According to DFT-r2SCAN, Ni5Zn3 [Cmmm] has a density of 9.01 g/cm³, an energy above competing phases of 28 meV/atom, a cohesive energy of 3.62 eV/atom and a states at Fermi level of 0.66 per eV per atom. According to DFT-r2SCAN, MgAg3Sn [Cmcm, No. 63] has a density of 8.10 g/cm³, an energy above competing phases of 83 meV/atom, a cohesive energy of 2.73 eV/atom and a states at Fermi level of 0.28 per eV per atom. According to DFT-r2SCAN, Zr2Au2C [P-3m1, No. 164] has a density of 11.12 g/cm³, a cohesive energy of 5.85 eV/atom and a states at Fermi level of 0.35 per eV per atom. According to DFT-r2SCAN, CoAuS2 [R-3m, No. 166] has a density of 7.89 g/cm³, an energy above competing phases of -76 meV/atom and a cohesive energy of 3.96 eV/atom. According to r2SCAN+U, Mn2IF3 [Pc, No. 7] has a density of 4.05 g/cm³. According to DFT-r2SCAN, BiGa2AlN4 [I-4, No. 82] has a density of 6.835 g/cm³, a mean distance to the nearest neighbour of 1.990 Å, a lattice constant a of 4.755 Å, a lattice constant c of 9.274 Å and a mean distance from the Bi site to its 4 nearest neighbours of 2.329 Å. As measured, VN (Fm-3m) has a cohesive energy of 293 kcal/mol. As measured, VN (cubic, Fm-3m) has a density of 6.11 g/cm³. At the DFT-r2SCAN level, WC-type VN [P-6m2, No. 187] shows a density of 6.36 g/cm³, an energy above competing phases of -188 meV/atom, a cohesive energy of 6.09 eV/atom and a states at Fermi level of 0.10 per eV per atom. According to r2SCAN+rVV10, amorphous Hf78Y22 oxynitride with 33% N (remark: a learned potential made the glass) has a density of 8.86 g/cm³. According to r2SCAN+rVV10, Ag16PdIn15Te24Se8 [P1, No. 1] has a density of 5.95 g/cm³, an energy above competing phases of 33 meV/atom, a cohesive energy of 3.09 eV/atom and a states at Fermi level of 0.00 per eV per atom. At the DFT-r2SCAN level, amorphous Fe68B13P19 (at.%) (remark: a learned potential made the glass) shows a density of 6.880 g/cm³, a mean coordination of 11.615, a mean bond length of 2.476 Å and a formation energy of -0.114 eV/atom. According to r2SCAN+rVV10, amorphous In16As7Te22Se55 (at.%) (remark: a learned potential made the glass) has a density of 5.20 g/cm³. At the a learned potential level, amorphous (SiO2)0.78(MgO)0.22 shows a density of 2.306 g/cm³, a number density of 69.264 atoms/nm³ and a mean coordination of the cations of 4.106.